Calculations on Ag2ZnPbS4 (I-4, #82) with SevenNet-0 (machine-learned potential) yield a unit-cell volume of 390.2 Å³ and a number of formula units Z of 2.